Simulation summary

Ca3MgMo4O16 [C2, #5] by MACE-MPA-0 (machine-learned potential) -> conventional cell volume (Z = 2) 618.5 Å³, volume per atom 12.89 Å³
LaPtGeN [P4/nmm, #129] by DFT-PBEsol -> unit cell volume 137.5 Å³, number of atoms in the cell 8, volume per atom 17.18 Å³
ordered Ga0.2Al0.8Sb0.6As0.4 [R3m, #160] by DFT-HSE06 -> unit cell volume (hexagonal axes) 802.7 Å³, number of atoms in the cell 30
hafnium(II) oxide [P-62m, #189] by OFR2 -> unit cell volume (Z = 3) 72.97 Å³
Ca2HgSn [Fm-3m, #225] by SevenNet-l3i5+D3(BJ) (machine-learned potential) -> conventional cell volume (16 atoms) 428.4 Å³
ordered Al0.625In0.375P0.25As0.25Sb0.5 [Cm, #8] by PET-OMat-S (machine-learned potential) -> unit cell volume (32 atoms) 896.0 Å³
C4H5BrClN3 [P-1, #2] by HSE06+D3 -> cell volume (28 atoms) 344.1 Å³
CuSbH4 [Cmmm, #65] by rev-vdW-DF2 -> volume of the conventional unit cell 128.8 Å³, number of formula units Z 2, volume per atom 10.74 Å³
CaMg [Pnma, #62] by optPBE-vdW -> conventional cell volume 250.1 Å³, number of formula units Z 4
NbO2 [I41/amd] by DFT-PBEsol -> unit cell volume (12 atoms) 139.5 Å³, volume per atom 11.62 Å³
cubic iron monogermanide by BLYP -> volume of the conventional unit cell (8 atoms) 108.7 Å³, volume per atom 13.59 Å³
Ga2Te [C2/m, #12] by r2SCAN+rVV10 -> volume of the conventional unit cell 2584 Å³, number of atoms in the cell 96
MoReOs [Ama2, #40] by DFT-r2SCAN -> conventional cell volume 177.5 Å³, number of formula units Z 4
CdAg3 [I4/mmm, #139] by DFT (LDA) -> unit cell volume (Z = 2) 133.7 Å³
CoPd3Ge2Si2 [P4mm] by DFT-PBEsol -> conventional cell volume (Z = 1) 111.4 Å³, volume per atom 13.93 Å³
SnSbAsSe [R3m, #160] by r2SCAN+rVV10 -> unit cell volume (hexagonal axes) 424.9 Å³, number of atoms in the cell 12, volume per atom 35.41 Å³